DFT-HSE06 predicts that F on O's site next to a vacancy of Be in wurtzite BeO (P63mc) (remark: shallow levels aren't counted) has a highest thermodynamically stable charge state of 2 e and a lowest stable charge state of -3 e.
DFT-r2SCAN gives MgPd4Sn5 (C2/m) a plasma frequency of 4.63 eV, a √⟨v_F²⟩ of 6.96 ×10⁵ m/s, a figure of merit ρ_0λ of 17.0 ×10⁻¹⁶ Ω m², a min. plasma freq. of 4.44 eV, a maximum Drude plasma frequency of 4.76 eV and a figure of merit ρλ along the optimal transport axis of 15.9 ×10⁻¹⁶ Ω m².
DFT-r2SCAN gives LaMn4Al8 (I4/mmm) a thermal pressure slope ∂P_th/∂T along a at room temperature of 3.6 MPa/K, a thermal pressure coefficient along the b axis at room temperature of 3.6 MPa/K and a c-axis thermal pressure coefficient at room temperature of 3.8 MPa/K.
DFT-r2SCAN predicts that Au substituting for Zn in Cu7Zn (Fm-3m) (1 in 4) has a lattice constant a of 7.232 angstrom, a ⟨d_NN⟩ (dopant site, 12-fold coordination) of 2.606 angstrom and a relative variation of the volume per atom of 1.338 %.
SCAN gives L10 IrMn (P4/mmm) a net magnetization of 0.00 μB per atom.
DFT-r2SCAN predicts that Y5AgAl2 (I4/mcm, no. 140) has a width of the hyperbolic region of 0.00 eV and a ⟨ε_2^inter⟩ (800–2500 nm) of 42.
r²SCAN+U gives SrCoAs2O7 (P21/c) a second-order elastic constant C46 of -8.3 GPa.
r²SCAN+U predicts that RbPuTiBr6 (C2/c, no. 15) has a net magnetization of 0.78 μB per atom.
SevenNet-0 (machine-learned potential) gives Ag2TaNb5O16 (P1) a min. optical phonon freq. at Γ (imag. as negative) of 52.08 cm⁻¹.
DFT-HSE06 predicts that Na2AgF4 (P2_1/c, no. 14) has an optical dielectric constant of 2.27, an index of refraction of 1.51, an optical birefringence of 0.126, a sub-gap reflectivity R of 0.041 and an electronic dipole polarizability of 6.74 Å³ per formula unit.
r²SCAN+rVV10 gives BaYCuTe3 (Cmcm, no. 63) (at a temperature of 300 K) a frequency at 50% cumulative lattice thermal conductivity for 100 nm grains of 43 cm⁻¹ and a frequency at 90% cumulative lattice thermal conductivity for 100 nm grains of 107 cm⁻¹.
rev-vdW-DF2 gives paraelectric SbSI an enthalpy of formation of -0.35 eV atom⁻¹. Experiment gives SbSI (phase not stated) a formation enthalpy of -25.4 kcal/mol (vapour pressure measurement).
Stillinger-Weber (force field) gives CdZnHg2STe3 (Amm2, no. 38) (under biaxial strain of -2.4% in the (001) plane) a min. optical phonon freq. at Γ (imag. as negative) of 43.37 cm⁻¹.
DFT-r2SCAN predicts that iridium dissolved at low concentration in epsilon-HfH2 (I4/mmm, no. 139) (remark: it replaces Hf) has a solution energy referenced to the solute chemical potential at saturation of 4.16 eV and a change in volume on solute incorporation of -0.3 Å³ per solute atom.
r²SCAN+U gives CuCr3O8 (C2/m, no. 12) a bulk modulus K of 69 GPa.
r²SCAN with HSE06 band edges gives Li-site Zn in Li2MgBr4 (Cmmm, no. 65) a ZPL energy for hole capture by the 0 charge state of 3.97 eV, a ⟨ħω⟩ (h⁺ capture, initial q = 0) of 19 meV and a vertical emission energy for radiative hole capture by the 0 state of 2.81 eV.
DFT-r2SCAN predicts that Na2ZnGe2S6 (Cc, no. 9) has an electric field gradient V_zz at Zn of -0.88 ×10²¹ V/m², a (V_xx − V_yy)/V_zz at the Zn site of 0.75, a Zn quadrupolar coupling constant C_Q (absolute value) of 2.59 MHz and a highest zero-field quadrupole resonance frequency of the Zn nuclei of 0.714 MHz.
DFT-r2SCAN predicts that Hf2RhPd5 (Pbam, no. 55) has a ρλ product along the least favorable axis of 21.3 ×10⁻¹⁶ Ω m².
r²SCAN+rVV10 gives melt-quenched amorphous Hf-Y-La-O-N (cation ratio Hf:Y:La = 76:18:6, N/(N+O) = 0.24) (remark: a learned potential made the glass) a volumetric mass density of 8.59 g cm⁻³.
r²SCAN with spin–orbit coupling predicts that Cs2VI2Cl4 (Immm) has an orbital moment per V atom (M ∥ c) of -0.072 Bohr magnetons, an orbital moment per I atom (M ∥ c) of 0.019 Bohr magnetons, a vanadium orbital moment m_orb for S ∥ a of 0.000 Bohr magnetons and an iodine orbital moment m_orb for S ∥ a of 0.010 Bohr magnetons.
DFT-r2SCAN gives melt-quenched amorphous SiYTaAlOx (Si:Y:Ta:Al = 34:28:27:11) (remark: a learned potential made the glass) an energy of formation of -3.192 eV atom⁻¹.
PBEsol+DMFT predicts that Hf2Ni2Sn (P42/mnm) has a largest long-lived d-shell local moment in the paramagnetic state of 0.023 Bohr magnetons, a maximum equal-time d-shell moment of 1.029 Bohr magnetons and a ratio of the quasiparticle effective mass to the band mass of 1.087.
MACE-MPA-0 (machine-learned potential) predicts that RbSeO2F (P21/m) has a V/N of 22.7 Å³/atom.
r²SCAN+rVV10 gives Er6CoBr10 (P-1, no. 2) (at a temperature of 600 K) a median heat-carrier MFP of 13 nm, a κ-weighted median phonon speed of 1.5 km/s and a median relaxation time τ of the heat carriers of 7.5 ps.